Computed values

With r²SCAN, we obtain for niobium indium carbide (R$\bar{3}$m) a free-carrier plasma energy without interband screening of 4.49 eV, a minimum unscreened ħω_p over polarizations of 4.43 eV, a position of the lowest plasmon resonance of 17.17 eV, a solar absorptance of an opaque sample of 45 %, a luminous transmittance T$_{lum}$ for a 10 nm thin film of 26 % and a width of the hyperbolic region of 0.00 eV. With r²SCAN, we obtain for VW3Cr2B4 (Amm2) a free-carrier plasma energy without interband screening of 4.59 eV, a minimum unscreened ħω_p over polarizations of 4.04 eV, a position of the lowest plasmon resonance of 9.74 eV, a solar absorptance of an opaque sample of 38 %, a luminous transmittance T$_{lum}$ for a 10 nm thin film of 20 % and a width of the hyperbolic region of 0.00 eV. Calculations on Y$_{6}$C$_{2}$ON$_{2}$ (C2/m) with r²SCAN yield a free-carrier plasma energy without interband screening of 1.64 eV, a minimum unscreened ħω_p over polarizations of 1.43 eV, a position of the lowest plasmon resonance of 13.39 eV, a solar absorptance of an opaque sample of 68 %, a luminous transmittance T$_{lum}$ for a 10 nm thin film of 52 % and a width of the hyperbolic region of 0.00 eV. With r²SCAN, we obtain for CuAg$_{2}$Au$_{2}$Zn (Pmc2$_{1}$) a free-carrier plasma energy without interband screening of 6.43 eV, a minimum unscreened ħω_p over polarizations of 6.32 eV, a plasmonic quality factor −ε$_{1}$/ε$_{2}$ at 633 nm of 3.1, a solar absorptance of an opaque sample of 18 %, a luminous transmittance T$_{lum}$ for a 10 nm thin film of 45 % and a width of the hyperbolic region of 0.00 eV.